Computed values

When tetragonal SnNb (space group I4/mmm) is calculated with DFT-PBEsol, the volume of the unit cell is 175.9 Å³ and the number of formula units Z is 4.

When orthorhombic Tl9Ru3Gd2 (space group Cmcm) is calculated with PBE+U, the volume of the unit cell (Z = 4) is 1322 Å³.

When B20-type MnGe is calculated with DFT-PBE, the volume of the unit cell (8 atoms) is 107.8 Å³.

When tetragonal TiPbO3 (space group P4mm) is calculated with DFT (r2SCAN), the volume of the unit cell (Z = 1) is 64.55 Å³ and the volume per atom is 12.91 Å³.

We ran DFT (r2SCAN) on rhombohedral Cu4NaTe3 (space group R3m) and found that its volume of the unit cell (hexagonal axes, 24 atoms) is 529.2 Å³.

We ran DFT-PBEsol on orthorhombic CuAu3La2 (space group Pmm2) and found that its volume of the unit cell (6 atoms) is 135.7 Å³.

We ran PET-OMat-S (machine-learned potential) on tetragonal Sn4Au4SrBa (space group P4mm) and found that its volume of the unit cell is 266.7 Å³, its number of formula units Z is 1 and its volume per atom is 26.67 Å³.

We ran DFT (r2SCAN) on Pt3Cu2 (space group P3m1) and found that its volume of the unit cell is 69.95 Å³ and its number of formula units Z is 1.

When trigonal Al3GaIn2Sb6 (space group P31m) is calculated with SevenNet-l3i5 (machine-learned potential), the volume of the unit cell (12 atoms) is 384.0 Å³.

When orthorhombic AuSbF2 (space group Cmcm) is calculated with r2SCAN+rVV10, the volume of the unit cell is 315.0 Å³ and the number of atoms in the cell is 16.

We ran DFT (r2SCAN) on tetragonal GaLiO2 (space group I41/amd) and found that its volume of the unit cell (Z = 4) is 138.7 Å³.

We ran DFT (r2SCAN) on wurtzite InP (space group P63mc) and found that its volume of the unit cell is 102.6 Å³ and its number of formula units Z is 2.

When stannite SnZnCu2Se4 is calculated with DFT-PBEsol, the volume of the unit cell is 363.6 Å³ and the number of formula units Z is 2.

We ran DFT (r2SCAN) on cubic MgY3 (space group Pm-3m) and found that its volume of the unit cell (4 atoms) is 123.9 Å³ and its volume per atom is 30.98 Å³.

We ran r2SCAN+rVV10 on In2GeSe (space group I-42d) and found that its volume of the unit cell (16 atoms) is 467.5 Å³.

When monoclinic Zr3Ga2ScN6 (space group C2/m) is calculated with DFT-PBEsol, the volume of the unit cell (24 atoms) is 270.0 Å³.